formula  symmetry  functional  intraband plasma frequency [eV]  Fermi-surface rms average of vF [×10⁵ m/s]  product of resistivity and mean free path [×10⁻¹⁶ Ω m²]  smallest principal plasma frequency [eV]  max. plasma freq. [eV]  ρ0λ along the best axis [×10⁻¹⁶ Ω m²]
CoCu3Be4  P4/mmm, no. 123  r²SCAN  6.42  8.00  9.88  5.09  7.00  8.32
Ba3In2Ga3  P6_3/mmc, no. 194  r²SCAN  2.20  3.74  42.3  1.79  2.85  28.0
Sc3ZrBi4  Cmmm, no. 65  r2SCAN+rVV10  3.37  5.67  24.9  3.27  3.44  23.8
CsNiScS3  P21/m  r2SCAN+rVV10  1.67  3.27  60.5  0.03  2.72  24.1